Simulation summary

crystal; symmetry; functional; remark; total magnetic moment [μB per formula unit]
NaTbO2; No. 141; rev-vdW-DF2; 4f moments left out; 0.00
SeO4; C2/c; HSE06+D3(BJ); not the ground state; 2.0
KCo4Be2As2; No. 123; r2SCAN; -; 0.00
GeW2S6; P-3m1; r2SCAN+rVV10; -; 0.00
Pt6Ni2Al; No. 12; PBEsol; -; 0.91
V5W2Os; No. 38; r2SCAN; -; 0.00
AgBiSCl2; Cmcm; vdW-DF3-opt2; -; 0.00
Co2Pd2Ni; I4mm; optPBE-vdW; another spin order may be lower; 4.44